{"formula": "MoWBaNaO6", "sg": "F-43m", "xc": "r2SCAN+U", "calculated band gap [eV]": 1.06}